Simulation summary

Calculations on MoNbS3 [P21/m, monoclinic] with r²SCAN yield an unscreened plasma energy of the conduction electrons of 2.73 eV, a lowest bare plasma energy over all polarisations of 0.79 eV, a position of the lowest plasmon resonance of 22.36 eV, an absorptance averaged over the solar spectrum in the opaque limit of 59 %, a T_vis of a 10 nm film of 38 % and a hyperbolic spectral bandwidth Δ(ħω) of 0.22 eV. With r²SCAN, we obtain for LaMgAu4Zn2 [R-3m] an unscreened plasma energy of the conduction electrons of 5.54 eV, a lowest bare plasma energy over all polarisations of 3.49 eV, a position of the lowest plasmon resonance of 11.00 eV, a −Re(ε)/Im(ε) at a wavelength of 633 nm of 0.76, an absorptance averaged over the solar spectrum in the opaque limit of 29 % and a T_vis of a 10 nm film of 27 %. With r²SCAN, we obtain for AgGaSn3 [C2/m] an unscreened plasma energy of the conduction electrons of 4.63 eV, a lowest bare plasma energy over all polarisations of 4.20 eV, a position of the lowest plasmon resonance of 12.75 eV, a −Re(ε)/Im(ε) at a wavelength of 633 nm of 0.54, an absorptance averaged over the solar spectrum in the opaque limit of 27 % and a T_vis of a 10 nm film of 14 %. With r²SCAN, we obtain for Ca2Cu4GeSb3 [P-4m2, tetragonal] an unscreened plasma energy of the conduction electrons of 3.37 eV, a lowest bare plasma energy over all polarisations of 2.20 eV, a position of the lowest plasmon resonance of 14.17 eV, an absorptance averaged over the solar spectrum in the opaque limit of 47 %, a T_vis of a 10 nm film of 32 % and a hyperbolic spectral bandwidth Δ(ħω) of 0.50 eV. With r²SCAN, we obtain for AuMg8Pd2 [C2/m, monoclinic] an unscreened plasma energy of the conduction electrons of 6.26 eV, a lowest bare plasma energy over all polarisations of 5.52 eV, a position of the lowest plasmon resonance of 10.65 eV, a −Re(ε)/Im(ε) at a wavelength of 633 nm of 1.3, an absorptance averaged over the solar spectrum in the opaque limit of 20 % and a T_vis of a 10 nm film of 29 %. With r²SCAN, we obtain for H5Mg2Ni2 [P4/mmm, tetragonal] an unscreened plasma energy of the conduction electrons of 4.79 eV, a lowest bare plasma energy over all polarisations of 3.17 eV, a position of the lowest plasmon resonance of 17.31 eV, an interband absorption edge of 0.47 eV, a −Re(ε)/Im(ε) at a wavelength of 633 nm of 0.02 and an absorptance averaged over the solar spectrum in the opaque limit of 47 %. With r²SCAN, we obtain for Zn4InGa [F-43m] an unscreened plasma energy of the conduction electrons of 9.90 eV, a position of the lowest plasmon resonance of 12.18 eV, a −Re(ε)/Im(ε) at a wavelength of 633 nm of 3.2, an absorptance averaged over the solar spectrum in the opaque limit of 8 %, a T_vis of a 10 nm film of 12 % and an average interband contribution to Im(ε) in the 800–2500 nm range of 92. With r²SCAN, we obtain for Ag2MgZr [Fm-3m, cubic] an unscreened plasma energy of the conduction electrons of 4.18 eV, a position of the lowest plasmon resonance of 11.98 eV, a −Re(ε)/Im(ε) at a wavelength of 633 nm of 0.13, an absorptance averaged over the solar spectrum in the opaque limit of 44 %, a T_vis of a 10 nm film of 35 % and an average interband contribution to Im(ε) in the 800–2500 nm range of 32. With r²SCAN, we obtain for IrMgSrZn [R3m, rhombohedral] an unscreened plasma energy of the conduction electrons of 3.90 eV, a lowest bare plasma energy over all polarisations of 2.80 eV, a position of the lowest plasmon resonance of 5.74 eV, a −Re(ε)/Im(ε) at a wavelength of 633 nm of 0.17, an absorptance averaged over the solar spectrum in the opaque limit of 42 % and a T_vis of a 10 nm film of 27 %. With r²SCAN, we obtain for Pt2SiTi [Cmcm, orthorhombic] an unscreened plasma energy of the conduction electrons of 3.35 eV, a lowest bare plasma energy over all polarisations of 2.63 eV, a position of the lowest plasmon resonance of 19.65 eV, an absorptance averaged over the solar spectrum in the opaque limit of 46 %, a T_vis of a 10 nm film of 16 % and a hyperbolic spectral bandwidth Δ(ħω) of 0.00 eV. With r²SCAN, we obtain for CaGa7 [C2/m, monoclinic] an unscreened plasma energy of the conduction electrons of 5.94 eV, a lowest bare plasma energy over all polarisations of 5.08 eV, a position of the lowest plasmon resonance of 13.13 eV, a −Re(ε)/Im(ε) at a wavelength of 633 nm of 0.41, an absorptance averaged over the solar spectrum in the opaque limit of 26 % and a T_vis of a 10 nm film of 9 %. Calculations on As4Ba2MgPd3 [P-4m2, tetragonal] with r²SCAN yield an unscreened plasma energy of the conduction electrons of 3.55 eV, a lowest bare plasma energy over all polarisations of 2.10 eV, a position of the lowest plasmon resonance of 12.63 eV, a −Re(ε)/Im(ε) at a wavelength of 633 nm of 0.30, an absorptance averaged over the solar spectrum in the opaque limit of 48 % and a T_vis of a 10 nm film of 63 %.